Calculated properties

In5Ge5Si5AsP4 (space group Pmn21) by r²SCAN+rVV10 => lowest optical vibration at Γ 39 cm⁻¹, highest vibration at Γ, with the longitudinal shift 463 cm⁻¹, polar coupling factor 1/ε∞ − 1/ε0 0.0098